Simulation summary

r²SCAN predicts that SrPtGa (space group Pnma) has a computed band gap of 0.0 eV.
r²SCAN+rVV10 gives K4TlAt5 (space group I4/mmm) a computed band gap of 2.6 eV.
r²SCAN gives Fe5Ir7 (space group I-4m2) a computed band gap of 0.0 eV.
HSE06+D3(BJ) gives C4O6 (space group P21/c) a computed band gap of 4.9 eV.